{"formula": "Cu2O4P", "sg": "I-42m", "xc": "r2SCAN meta-GGA", "cell volume V [Å³]": 163.9, "number of atoms in the cell": 14, "volume per atom [Å³]": 11.71}
{"formula": "Co5Ge4NiPd2", "sg": "Fmm2", "xc": "GGA-PBEsol", "cell volume V (Z = 4) [Å³]": 605.8, "volume per atom [Å³]": 12.62}
{"formula": "CrTi5", "sg": "Cmmm", "xc": "r2SCAN meta-GGA", "cell volume V (12 atoms) [Å³]": 194.1, "volume per atom [Å³]": 16.18}
{"formula": "HfSi6", "sg": "Cmcm", "xc": "r2SCAN meta-GGA", "cell volume V (Z = 20) [Å³]": 2645, "volume per atom [Å³]": 18.89}
{"formula": "O7P2Te2", "sg": "C2/m", "xc": "HSE06 hybrid DFT", "cell volume V [Å³]": 365.2, "number of formula units Z": 2, "volume per atom [Å³]": 16.60}
{"formula": "CrFe3O6", "sg": "R3", "xc": "GGA-PBE", "cell volume V (hexagonal axes) [Å³]": 301.4, "number of formula units Z": 3, "volume per atom [Å³]": 10.04}
{"formula": "ScInO3", "sg": "R3c", "xc": "MACE-MPA-0 (machine-learned potential)", "cell volume V (hexagonal axes) [Å³]": 378.7, "number of formula units Z": 6}
{"formula": "ZnSiN2", "sg": "P-6m2", "xc": "SevenNet-0 (machine-learned potential)", "cell volume V (Z = 1) [Å³]": 41.26}
{"formula": "Sc2N", "sg": "R-3m", "xc": "r2SCAN+D3(BJ)", "cell volume V (hexagonal axes) [Å³]": 284.6, "number of atoms in the cell": 18}
{"formula": "MgCd3Te4", "sg": "R3m", "xc": "PET-OMat-S (machine-learned potential)", "cell volume V (hexagonal axes, 24 atoms) [Å³]": 861.2}
{"formula": "Pb4SSb2", "sg": "I4/mmm", "xc": "N12", "cell volume V [Å³]": 462.5, "number of atoms in the cell": 14}
{"formula": "SrRh3B2", "sg": "P6/mmm", "xc": "r2SCAN meta-GGA", "cell volume V (Z = 1) [Å³]": 80.82}
{"formula": "AsCuSe2", "sg": "Pna2_1", "xc": "GGA-PBEsol", "cell volume V [Å³]": 351.6, "number of formula units Z": 4}
{"formula": "Tl2S", "sg": "P-3m1", "xc": "r2SCAN meta-GGA", "cell volume V [Å³]": 95.76, "number of formula units Z": 1, "volume per atom [Å³]": 31.92}
{"formula": "CuMn3CrO8", "sg": "R3m", "xc": "r2SCAN+U", "cell volume V (hexagonal axes) [Å³]": 417.7, "number of formula units Z": 3}
{"formula": "Cu3Ni2Zr", "sg": "P6/mmm", "xc": "r2SCAN+rVV10", "cell volume V [Å³]": 77.68, "number of formula units Z": 1}
{"formula": "GeRu2Si", "sg": "P2_1", "xc": "r2SCAN meta-GGA", "cell volume V [Å³]": 109.3, "number of formula units Z": 2}
{"formula": "Fe2CrGe", "sg": "I4/mmm", "xc": "GGA-PBE", "cell volume V [Å³]": 93.04, "number of formula units Z": 2}
{"formula": "AlLi2Pt2Zn3", "sg": "P-4m2", "xc": "r2SCAN meta-GGA", "cell volume V [Å³]": 110.2, "number of atoms in the cell": 8}
{"formula": "La2NiSi3", "sg": "P6/mmm", "xc": "r2SCAN meta-GGA", "cell volume V (12 atoms) [Å³]": 252.7}
{"formula": "HfAu5", "sg": "P-62m", "xc": "rev-vdW-DF2", "cell volume V [Å³]": 106.8, "number of formula units Z": 1}
{"formula": "Cu3Nb2Zr2", "sg": "P6/mmm", "xc": "GGA-PBEsol", "cell volume V [Å³]": 111.6, "number of formula units Z": 1}
{"formula": "AlInNbSe5", "sg": "C2", "xc": "r2SCAN+rVV10", "cell volume V (Z = 8) [Å³]": 1657, "volume per atom [Å³]": 25.89}
{"formula": "Mg5LaY2", "sg": "Fmmm", "xc": "GGA-PBEsol", "cell volume V [Å³]": 839.7, "number of formula units Z": 4}
{"formula": "Bi2Cl3Cs3I6", "sg": "P-3m1", "xc": "r2SCAN+rVV10", "cell volume V [Å³]": 583.2, "number of formula units Z": 1}
{"formula": "CaMgN3P", "sg": "Cc", "xc": "r2SCAN meta-GGA", "cell volume V (24 atoms) [Å³]": 291.4, "volume per atom [Å³]": 12.14}
{"formula": "Ge2K2O3", "sg": "I2_13", "xc": "r2SCAN+rVV10", "cell volume V [Å³]": 502.6, "number of atoms in the cell": 28, "volume per atom [Å³]": 17.95}
{"formula": "Fe2Mn", "sg": "Fmmm", "xc": "MEAM (force field)", "cell volume V [Å³]": 142.7, "number of formula units Z": 4, "volume per atom [Å³]": 11.89}
{"formula": "V2O5 (vanadia)", "sg": "Cm", "xc": "SevenNet-l3i5 (machine-learned potential)", "cell volume V (Z = 6) [Å³]": 534.6, "volume per atom [Å³]": 12.73}
{"formula": "F2S3SnSr2", "sg": "Pnma", "xc": "optB86b-vdW", "cell volume V (Z = 4) [Å³]": 664.3, "volume per atom [Å³]": 20.76}
{"formula": "CsS3Sn", "sg": "P-1", "xc": "r2SCAN meta-GGA", "cell volume V [Å³]": 323.8, "number of formula units Z": 2}
{"formula": "Ge2SeS2", "sg": "Cc", "xc": "GGA-PBEsol", "remark": "doubtful: a reported test of magnetic order or of stability may not show what is said of it", "cell volume V (20 atoms) [Å³]": 588.8, "volume per atom [Å³]": 29.44}